Calculated properties

CrGeOS (Amm2) was studied in r2SCAN+rVV10, where its magnitude of the Ge quadrupole coupling constant equals 14.2 MHz, its highest Ge NQR frequency equals 2.36 MHz, its principal EFG component V$_{zz}$ at the O site equals -6.91 ×10²¹ V/m², its EFG asymmetry parameter η at the O site equals 0.88, its magnitude of the O quadrupole coupling constant equals 4.28 MHz and its highest O NQR frequency equals 1.15 MHz.